CaMnO2 in R-3m | r2SCAN+U | net magnetic moment per f.u. 0.00 Bohr magnetons
U2VSe6 in C2/m | r2SCAN+rVV10 | net magnetic moment per f.u. 5.00 Bohr magnetons
Ca2MoO4 in Pbca | r2SCAN+U | net magnetic moment per f.u. 0.00 Bohr magnetons
sodium orthothioborate in C2/c | r2SCAN+rVV10 | net magnetic moment per f.u. 0.00 Bohr magnetons
ferrous metasilicate orthopyroxene | r2SCAN+D3 (remark: D3 may have made this false; in its own antiferromagnetic order) | net magnetic moment per f.u. 0.00 Bohr magnetons
Bi2FeAlO6 in R3 | DFT-r2SCAN (remark: not the ground state) | net magnetic moment per f.u. 5.0 Bohr magnetons
CrAs2S4 in P-1 | DFT-r2SCAN | net magnetic moment per f.u. 0.00 Bohr magnetons
BaB8C2N6 in Pnnm | DFT-r2SCAN | net magnetic moment per f.u. 0.00 Bohr magnetons
Zr2NiGa8 in P4/mmm | DFT-r2SCAN | net magnetic moment per f.u. 0.00 Bohr magnetons
CrAu8Ag2 in P-1 | OFR2 (remark: not the ground state) | net magnetic moment per f.u. 3.98 Bohr magnetons
Fe7Ti5O18 in P1 | r2SCAN+U | net magnetic moment per f.u. 20.00 Bohr magnetons
CsLiBr2 in P4/nmm | r2SCAN+rVV10 | net magnetic moment per f.u. 0.00 Bohr magnetons
Zr4TlC3 in P63/mmc | DFT-r2SCAN | net magnetic moment per f.u. 0.00 Bohr magnetons
TiCoNi in Imma | PBEsol+SOC | net magnetic moment per f.u. 0.37 Bohr magnetons
Zr2BTe in P63/mmc | DFT-r2SCAN | net magnetic moment per f.u. 0.00 Bohr magnetons
RbLiMn2Cl6 in C2/c | r2SCAN+U+rVV10 | net magnetic moment per f.u. 0.00 Bohr magnetons
FeSi in F-43m | AM05 (remark: another spin order may be lower) | net magnetic moment per f.u. 0.94 Bohr magnetons
RbAu2TaSe4 in Ama2 | DFT-PBE | net magnetic moment per f.u. 0.00 Bohr magnetons
Pb23HgO24 in Amm2 | r2SCAN+rVV10 | net magnetic moment per f.u. 0.00 Bohr magnetons
CdZnGe2O6 in Pbca | DFT-r2SCAN | net magnetic moment per f.u. 0.00 Bohr magnetons
MoRh2 in Cmcm | DFT-r2SCAN | net magnetic moment per f.u. 0.00 Bohr magnetons
NiMn2S4 in C2/m | DFT-r2SCAN (remark: not the ground state; doubtful) | net magnetic moment per f.u. 3.82 Bohr magnetons
LiVF3 in R-3 | r2SCAN+U | net magnetic moment per f.u. 0.00 Bohr magnetons
SnVSe2Te2 in P3m1 | DFT-HSE06 (remark: another spin order may be lower) | net magnetic moment per f.u. 1.07 Bohr magnetons
MnAl2O4 spinel in Fd-3m | r2SCAN+U | net magnetic moment per f.u. 0.00 Bohr magnetons
KNiHfF7 in Cmcm | PBE+U (remark: another spin order may be lower) | net magnetic moment per f.u. 2.0 Bohr magnetons
Na2MnSnSTe3 in Cm | DFT-HSE06 (remark: another spin order may be lower) | net magnetic moment per f.u. 4.70 Bohr magnetons
NbWCo8 in P4/m | WC (remark: another spin order may be lower) | net magnetic moment per f.u. 9.25 Bohr magnetons
TiTe5 in Cmcm | r2SCAN+D4 | net magnetic moment per f.u. 0.00 Bohr magnetons
rutile chromium dioxide in P42/mnm | DFT (LDA) | net magnetic moment per f.u. 2.00 Bohr magnetons
MnZr2TiS6 in R3 | DFT-r2SCAN | net magnetic moment per f.u. 3.0 Bohr magnetons
MgCoIrSn in F-43m | rSCAN (remark: other calculations of this phase find no net moment) | net magnetic moment per f.u. 1.09 Bohr magnetons